DFT results

Calculations on HfGeS4 (Cmc2_1) with r²SCAN+rVV10 yield a layer electron affinity of 4.19 eV, a layer thickness between outermost nuclei of 6.63 Å, a layer spacing in the crystal of 7.22 Å and a shortest contact between layers of 3.58 Å.